When Pnma Ca2Si(001) on I4/mmm Sr3Ti2O7(001) is calculated with r2SCAN+rVV10 with HSE06 band edges, the VBO (Ca2Si − Sr3Ti2O7) is 3.42 eV and the CBO (Ca2Si − Sr3Ti2O7) is 0.64 eV.
We ran HSE06 on the (001) Au2Ni4Si7 surface (C2/m, #12) (22.4 Å slab) and found that its N(E) within ~0.2 eV of EF is 0.246 states/eV per atom.
When Rb3TlSe2O8 (P-3m1, #164) is calculated with r2SCAN, the V/N is 19.4 Å³/atom.
When Sr2Fe2OS2F2 (I4/mmm) is calculated with r2SCAN, the effective mass of holes in the a–b plane is 3.5 m_0.
We ran r2SCAN+rVV10 on a SrS(100) [Fm-3m]/CuInSe2(110) [I-42d] stack and found that its work of separation (WoS) is 0.392 J m⁻², its minimum distance across the interface d_min is 2.61 angstrom and its interface dipole barrier is -1.13 eV.
We ran r2SCAN on Mg5Au4Sn (P4/mmm) and found that its V/N is 18.7 Å³/atom.
We ran r2SCAN + spin-orbit coupling on electrons in ScInS2 (R3m) (remark: The undoped crystal's own electrons and holes change the coefficient by 10 μV/K or more up to 10¹⁸ per cm³ at 600 K and up to 10¹⁹ at 900 K, and the second set's often at heavier doping and lower temperature too. Those values hang on the gap, and on giving electrons and holes the same relaxation time. r2SCAN usually makes a gap too narrow. HSE06 gives these bands a gap of 0.88 eV) and found that its Seebeck coefficient α for a doping density of 1e+18/cm³ at 600 K is -449 uV/K, its Seebeck coefficient α for a doping density of 1e+19/cm³ at 600 K is -426 uV/K, its Seebeck coefficient α for a doping density of 1e+20/cm³ at 600 K is -239 uV/K and its Seebeck coefficient α for a doping density of 1e+21/cm³ at 600 K is -102 uV/K.
We ran r2SCAN on Os2PrB2 (Fddd, #70) and found that its unscreened Drude plasma energy is 2.87 eV, its lowest of the three principal unscreened plasma energies is 1.99 eV, its position of the lowest plasmon resonance is 17.38 eV, its total solar absorptance of an opaque surface is 49 %, its visible transmittance T_vis at a film thickness of 10 nm is 22 % and its hyperbolic bandwidth is 0.00 eV.
We ran r2SCAN on Mn2WP12 (C2/c, #15) and found that its ratio of bulk modulus to shear modulus is 1.15, its longitudinal speed of sound is 8.09 km/s, its transverse sound velocity is 5.13 km/s, its Debye velocity is 5.64 km/s, its TD is 690 K and its minimal lattice thermal conductivity (k_min) is 1.7 W m⁻¹ K⁻¹.
We ran BEEF-vdW on Bi5Ti2Se12 (C2/m, #12) and found that its enthalpy of formation is -0.50 eV per atom.
We ran PBEsol + spin-orbit coupling on PtMg2Sr (Cmcm, #63) and found that its Tc (μ* = 0.10) is 0.00 K and its Tc (μ* = 0.16) is 0.00 K.
We ran r2SCAN on Ga2IrY (Cmcm, #63) and found that its Y-site Vzz is -8.13 ×10²¹ V/m², its asymmetry parameter η of the Y EFG tensor is 0.74, its Ga-site Vzz is 6.21 ×10²¹ V/m², its asymmetry parameter η of the Ga EFG tensor is 0.09, its Ga quadrupolar coupling magnitude is 25.7 MHz and its frequency of the uppermost Ga NQR line is 12.9 MHz.